Calculated properties

Formula; Symmetry; System; Theory; Result
KNa₂BiBr₆; R3; -; DFT (PBEsol); "lowest zone-centre optic mode frequency (negative when imaginary) 39.86 1/cm; average high-frequency dielectric constant 3.444; long-wavelength index of refraction (isotropic average) 1.856; signed birefringence (nε − nω) -0.007"
SrCaCdTeO6; Cm; -; DFT (PBEsol); "lowest zone-centre optic mode frequency (negative when imaginary) 19.81 1/cm; average high-frequency dielectric constant 4.310; long-wavelength index of refraction (isotropic average) 2.076"
Ge₄S₇Te; R3m; -; DFT (r2SCAN); lowest zone-centre optic mode frequency (negative when imaginary) 58.75 1/cm
ScRh₂NiB; P4/mmm; -; WC; lowest zone-centre optic mode frequency (negative when imaginary) 115.0 1/cm
Cs₂SrPb₂Se₄; C2/m; -; DFT (r2SCAN); lowest zone-centre optic mode frequency (negative when imaginary) 26.71 1/cm
TaRh₂Al₃; P4mm; -; MACE-MPA-0 (machine-learned potential); lowest zone-centre optic mode frequency (negative when imaginary) 91.01 1/cm
Li₂HgSiS₂Se₂; Fmm2; -; r2SCAN+D3(BJ); "lowest zone-centre optic mode frequency (negative when imaginary) 37.89 1/cm; average high-frequency dielectric constant 5.692; long-wavelength index of refraction (isotropic average) 2.386"
Ta2ZnAl; Amm2; +3% biaxial strain in the (001) plane, other dimensions held; DFT (r2SCAN); lowest zone-centre optic mode frequency (negative when imaginary) 64.35 1/cm